Computed values

## MgMoN2 in P63mc
RPA@r2SCAN results
formation energy: -0.60 eV per atom

## orthorhombic Mo<sub>3</sub>C<sub>2</sub> in Pnnm, no. 58
anisotropic Eliashberg theory in r2SCAN results
superconducting temperature by anisotropic Eliashberg theory in r2SCAN: 11.0 K
experimental value: Mo3C2 (hexagonal, P63/mmc): superconducting temperature = 8 K

## YAgS2 in P-421m
PET-MAD-S 1.6 (machine-learned potential) results
lowest optical phonon at the zone centre (negative if imaginary): 36.24 cm⁻¹
mean lattice thermal conductivity at 300 K: 2.176 W/(m K)
lattice thermal conductivity across the c axis at 300 K: 2.084 W/(m K)
lattice thermal conductivity along the c axis at 300 K: 2.359 W/(m K)
mean lattice thermal conductivity at 300 K with a single isotope of each element: 2.182 W/(m K)

## monoclinic Pb<sub>2</sub>P<sub>3</sub>O<sub>10</sub> in Cm, no. 8
r2SCAN meta-GGA results
magnetic moment: 0.00 μB per atom

## cubic Ti<sub>6</sub>NiAl in Pm-3, no. 200, (001) biaxial strain, ε = +1%
DFT-LDA results
volume: 14.9 Å³ per atom

## 3R-molybdenum diselenide, Mo<sub>i</sub> center
DD-RSH-CAM results
remark: further charges may be stable
transition level above valence band (+1/0): 1.15 eV
transition level below conduction band (+1/0): 0.23 eV

## rhombohedral Lu<sub>2</sub>SnC in R-3m, no. 166
DFT (PBEsol) results
formation energy: -0.64 eV per atom

## cubic Cs<sub>2</sub>RbAuF<sub>6</sub> in Fm-3m, no. 225
r2SCAN meta-GGA results
electrons per atom (filled shells, Cs 5p): 6.0
band centre from the valence band top (filled shells, Cs 5p): -6.85 eV
electrons per atom (filled shells, Rb 4p): 5.9
band centre from the valence band top (filled shells, Rb 4p): -8.79 eV
electrons per atom (filled shells, Au 5d): 8.7
band centre from the valence band top (filled shells, Au 5d): -3.52 eV

## orthorhombic gallium vanadate in Cmmm, no. 65
DFT (PBEsol) results
remark: without LO-TO splitting
highest zone-center phonon: 794 cm⁻¹

## orthorhombic La<sub>3</sub>CuO<sub>2</sub>S<sub>3</sub> in Pnma, no. 62, H<sub>i</sub> center, at the defect's most favorable μ limit
r2SCAN with HSE06 band edges results
formation energy with Fermi level at valence band top (charge +1): 0.46 eV
formation energy with Fermi level at valence band top (charge -1): 2.82 eV

## rhombohedral K<sub>4</sub>Y<sub>3</sub>ThS<sub>8</sub> in R-3m, no. 166
r2SCAN+rVV10 results
mean Bader charge (K): 0.79 e
mean Bader charge (Y): 1.98 e
mean Bader charge (Th): 2.27 e
mean Bader charge (S): -1.42 e

## tetradymite (Bi<sub>2</sub>Te<sub>2</sub>S), electron trapped by its own lattice distortion
r2SCAN+rVV10 results
remark: no self-trapped carrier was found
trapping energy: 0.00 eV

## orthorhombic Ni<sub>3</sub>VTe<sub>2</sub>S<sub>2</sub> in Cmm2, no. 35
r2SCAN meta-GGA results
states at the Fermi level per eV per atom of its element (Ni 3d): 0.95
states at the Fermi level per eV per atom of its element (V 3d): 0.68
states at the Fermi level per eV per atom of its element (Te 5s): 0.007
states at the Fermi level per eV per atom of its element (Te 5p): 0.54
states at the Fermi level per eV per atom of its element (S 3p): 0.29

## YBi3Cr4O12 in Pm
r2SCAN+U and HSE06 results
highest polar longitudinal frequency: 681 cm-1

## monoclinic Nb<sub>2</sub>VC<sub>2</sub> in C2/m, no. 12
r2SCAN meta-GGA results
resistivity at 300 K of a square wire 8 nm wide in r2SCAN, with any correction for spin-orbit coupling: 37.9 μΩ cm
Drude lifetime of the electrons at 300 K in r2SCAN, with any correction for spin-orbit coupling: 12.6 fs
phonon-limited resistivity at 77 K by Ziman's formula in r2SCAN, with any correction for spin-orbit coupling: 2.40 μΩ cm
plasma energy in r2SCAN, with any correction for spin-orbit coupling: 3.84 eV
rise of the phonon-limited resistivity with temperature at 300 K in r2SCAN, with any correction for spin-orbit coupling: 0.435 % per K
ratio of the highest to the lowest resistivity by direction in r2SCAN, with any correction for spin-orbit coupling: 1.54

## hexagonal barium telluride in P6<sub>3</sub>/mmc, no. 194, Na<sub>Ba</sub> center, at the defect's most favorable μ limit
r2SCAN+rVV10 with HSE06 band edges results
remark: further charges may be stable
formation energy with Fermi level in mid gap: 0.14 eV